DFT results

Task: estimate the r²SCAN+rVV10 result for the (100) surface of Sr2SnS4 in Ama2 (ending in half a plane of Sr over S).
Answer: outward relaxation of surface Sr atoms relative to the slab center -0.37 Å

Task: estimate the r2SCAN meta-GGA result for A15 V$_{3}$Ir (at 300 K).
Answer: median phonon MFP for thermal transport 65 nm, v$_{median}$ of heat-carrying phonons 2.7 km s⁻¹ and median relaxation time τ of the heat carriers 32 ps

Q: What does MS-PBEl give for a Te dopant on an As site in Fr$_{3}$Cu$_{3}$As$_{2}$ in R$\bar{3}$m (1 in 8) (remark: doubtful: it includes the strain energy of another functional's geometry)?
A: The substitution energy E$_{sub}$ is 0.23 eV.

Task: estimate the r²SCAN+rVV10 result for BaHg$_{3}$Sb in I4mm.
Answer: mean imaginary part of the interband dielectric function from 800 to 2500 nm 22

Task: estimate the r2SCAN meta-GGA result for triclinic Mn$_{4}$Al$_{11}$.
Answer: one-dimensional rms displacement of Mn atoms at 0 K 0.039 Å and one-dimensional rms displacement of Al atoms at 0 K 0.052 Å

Task: estimate the r²SCAN shifted to the HSE06 gap result for Be$_{2}$B$_{24}$C in C222.
Answer: absorption threshold for vertical transitions at α = 1 μm⁻¹ 3.46 eV, theoretical excess of the optical onset over the energy gap 0.21 eV, absorption threshold for vertical transitions at α = 10 μm⁻¹ 4.10 eV, direct absorption coefficient at 589 nm 0.00 per μm and ideal solar conversion efficiency of a 0.5 micron thick PV cell without phonon-assisted absorption 1.6 %

Task: estimate the r2SCAN meta-GGA result for Cs$_{2}$KCmF$_{6}$ in P$\bar{1}$.
Answer: conduction-band effective mass 26.00 m₀

Task: estimate the r2SCAN meta-GGA result for FePt$_{5}$As in P4/mmm.
Answer: mean Bader basin volume V$_{Bader}$ of Fe 9.6 Å3, mean Bader basin volume V$_{Bader}$ of Pt 17.4 Å3 and mean Bader basin volume V$_{Bader}$ of As 13.0 Å3

Task: estimate the r2SCAN meta-GGA result for MgIrP in Pnma.
Answer: real permittivity ε′ at 633 nm 2.3 and dielectric loss factor ε″ at 633 nm wavelength 15

Q: What does r²SCAN+U give for Sr$_{2}$CoPdO$_{4}$ in I4/mmm?
A: The formation enthalpy is -2.04 eV atom⁻¹.

Task: estimate the MACE-MPA-0 (machine-learned potential) result for Ba2FeNbO6 in P4/mmm (started as P4/mmm).
Answer: atomic volume 14.0 Å3/atom

Q: What does PBEsol+SOC give for Zr6CuBi2 in P-62m?
A: The superconducting gap Δ is 0.022 meV, the λ$_{L}$ is 85 nm, the SC coherence length (ξ) is 1800 nm, the Sommerfeld constant γ including the electron-phonon factor (1 + λ) is 26 mJ/(K² mol of formula units), the D(E$_{F}$) including both spins is 0.88 per eV per atom and the plasma energy ħω_p is 2.7 eV.